Within MACE-MPA-0 (machine-learned potential), Pb5CdS6 (C2/m) is found to have a conventional cell volume of 628.1 Å³ and a number of formula units Z of 2.
Fe₂MnPb₃ (#65) was studied in DFT (r2SCAN), where its volume of the conventional unit cell (Z = 2) equals 255.6 Å³.
Br₃Pt (#150) was studied in DFT (LDA), where its cell volume V equals 280.1 Å³ and its number of atoms in the cell equals 12.
Within DFT (r2SCAN), BaAlH5 (Pna21) is found to have a unit cell volume of 328.2 Å³ and a number of atoms in the cell of 28.
HfSe₄Zr (#115) was studied in DFT (PBEsol), where its unit-cell volume equals 139.8 Å³, its number of formula units Z equals 1 and its volume per atom equals 23.31 Å³.
Within PET-OMAD-S (machine-learned potential), Al4PAs3 (R3m) is found to have a cell volume V (hexagonal axes) of 534.1 Å³ and a number of formula units Z of 3.
WN (P-62m) was studied in DFT (PBEsol), where its conventional cell volume (Z = 3) equals 64.41 Å³.
Within rev-vdW-DF2, MoS₄Se₂Ti₂ (#8) is found to have a unit-cell volume of 341.8 Å³ and a number of formula units Z of 2.
alpha-Co₂O₄Si was studied in r²SCAN+rVV10, where its unit cell volume equals 289.5 Å³ and its number of formula units Z equals 4.
Within DFT (PBEsol), Hf₂₄MnSi₁₅ (#44) is found to have a volume of the unit cell of 1407 Å³ and a number of formula units Z of 2.
PtS₂Se₂Sn (#10) was studied in r²SCAN+rVV10, where its cell volume V equals 136.2 Å³ and its number of formula units Z equals 1.
Within GFN1-xTB (tight binding), CSi₃ (#115) is found to have a volume of the conventional unit cell (4 atoms) of 64.14 Å³ and a volume per atom of 16.04 Å³.
Cl₄La₄Se₃Te (#42) was studied in SevenNet-0+D3(BJ) (machine-learned potential), where its conventional cell volume equals 1482 Å³ and its number of atoms in the cell equals 48.
Ge₃Mn₄Si (#146) was studied in DFT (PBEsol), where its unit cell volume (hexagonal axes) equals 291.3 Å³ and its number of atoms in the cell equals 24.
B₄ReTa₄W (#83) was studied in DFT (r2SCAN), where its unit cell volume (Z = 1) equals 120.3 Å³.
Within DFT (r2SCAN), CsAuO2 (Immm) is found to have a cell volume V of 395.4 Å³ and a number of formula units Z of 4.
3R-AgInO₂ was studied in DFT (PBE), where its volume of the conventional unit cell (hexagonal axes) equals 184.1 Å³, its number of formula units Z equals 3 and its volume per atom equals 15.34 Å³.
Si₂VW (#26) was studied in SevenNet-0 (machine-learned potential), where its unit-cell volume equals 110.3 Å³ and its number of formula units Z equals 2.
Within PET-MAD-S 1.6 (machine-learned potential), CaF₆Hf (#12) is found to have a unit cell volume of 307.0 Å³ and a number of formula units Z of 2.
Within DFT (r2SCAN), Eu3As2O6 (R-3m) is found to have a cell volume (hexagonal axes) of 504.9 Å³, a number of formula units Z of 3 and a volume per atom of 15.30 Å³.
Ga₂NbRh₃ (#123) was studied in PET-OMat-S (machine-learned potential), where its unit cell volume (6 atoms) equals 87.74 Å³ and its volume per atom equals 14.62 Å³.
Within DFT (PBE), RbKCl2 (P4/mmm) is found to have a unit cell volume of 140.8 Å³ and a number of formula units Z of 1.
Within rMS-RPBEl, BGa₃InSb₅ (#160) is found to have a conventional cell volume (hexagonal axes) of 850.0 Å³ and a number of atoms in the cell of 30.
BaSrAl2 (Cmcm) was studied in DFT (PBEsol), where its cell volume (16 atoms) equals 611.1 Å³.
AlP₃Sr₃ (#64) was studied in r²SCAN+rVV10, where its volume of the unit cell equals 1484 Å³, its number of atoms in the cell equals 56 and its volume per atom equals 26.50 Å³.
Within DFT (r2SCAN), CHf₃Sb (#221) is found to have a unit cell volume (5 atoms) of 91.40 Å³.
Ag₅Pb (#155) was studied in SevenNet-0 (machine-learned potential), where its cell volume V (hexagonal axes) equals 356.8 Å³ and its number of atoms in the cell equals 18.
Within DFT (r2SCAN), Cs₂NaS₄Ta (#36) is found to have a conventional cell volume (Z = 4) of 1119 Å³ and a volume per atom of 34.96 Å³.
Al₅Si₃ (#65) was studied in HISS+SOC, where its unit cell volume equals 243.4 Å³ and its number of atoms in the cell equals 16.
Within DFT (r2SCAN), Cd2LaNi (Cmcm) is found to have a volume of the unit cell of 346.7 Å³ and a number of formula units Z of 4.
Within PBE0, TlLu(CO3)2 (R-3) is found to have a volume of the conventional unit cell (hexagonal axes, Z = 3) of 446.1 Å³.
Au₄SbSn (#12) was studied in DFT (r2SCAN), where its cell volume V equals 253.9 Å³, its number of atoms in the cell equals 12 and its volume per atom equals 21.16 Å³.